Calculated properties

r2SCAN meta-GGA predicts that trigonal GaCdIO₆ (P3̄1c) has a me* of 0.33 m0. SCAN predicts that cubic PbCaK₂I₆ (Fm3̄m) has a me* of 0.35 m0. r2SCAN+rVV10 gives monoclinic CuSO₃ (C2/m) a me* of 6.20 m0. r2SCAN meta-GGA gives tetragonal Cu₂CaSi₈O₂₀ (P4̄2₁c) a me* of 40.00 m0. AM05 gives Pb4Cd2Se3Te3 (Cm) (remark: doubtful) a me* of 0.19 m0. r2SCAN+rVV10 predicts that rhombohedral Bi₂SrLi₂Na₂ (R3̄m) has a me* of 0.10 m0. v2-sregTM predicts that monoclinic AgGeTaO₅ (C2/c) has a me* of 0.45 m0. r2SCAN meta-GGA predicts that monoclinic BaSi₂TeO₈ (C2/m) has a me* of 0.98 m0. DFT-LDA predicts that rhombohedral Cu₃Cs₃As₂ (R3̄m) (remark: doubtful) has a me* of 0.44 m0. r2SCAN+rVV10 predicts that triclinic C₈H₉BrOS (P1̄) has a me* of 1.50 m0. r2SCAN+rVV10 gives C15H11Cl2NO4 (P-1) a me* of 22.00 m0. r2SCAN+rVV10 gives triclinic C₁₀H₈N₂O (P1̄) a me* of 14.00 m0. PBEsol+D3(BJ) gives trigonal InSrCsBr₆ (P312) a me* of 0.72 m0. r2SCAN+rVV10 predicts that monoclinic MnAs₂Se₄ (C2/m) has a me* of 0.32 m0. r2SCAN+rVV10 gives tetragonal ordered CaTe₀.₂Se₀.₈ (I4/m) a me* of 0.40 m0. r2SCAN+rVV10 predicts that trigonal HoTbCs₂S₄ (P3̄m1) has a me* of 0.49 m0. HSE06+D3 predicts that an isolated sheet of monoclinic CaOCl (C2/m) (3 layers) (remark: doubtful) has a me* of 0.81 m0. r2SCAN+rVV10 gives orthorhombic SnGaI₂Cl (Cmcm) a me* of 0.46 m0. DFT (PBEsol) gives orthorhombic hafnium(IV) silicate (HfSiO₄) (Cmmm) a me* of 0.53 m0. r2SCAN+rVV10 predicts that triclinic C₁₇H₁₂FN₃OS₂ (P1̄) has a me* of 12.00 m0. r2SCAN meta-GGA gives orthorhombic yttrium disulfide (YS₂) (Immm) (remark: doubtful: two programs disagree under PBEsol) a me* of 0.58 m0. r2SCAN meta-GGA gives Rb2PbPdF6 (Fm-3m) a me* of 13.00 m0. r2SCAN+rVV10 predicts that CsSrTaS4 (P21/m) has a me* of 1.50 m0. r2SCAN+rVV10 gives triclinic Sn₃Ca₅S₁₁ (P1̄) a me* of 0.79 m0.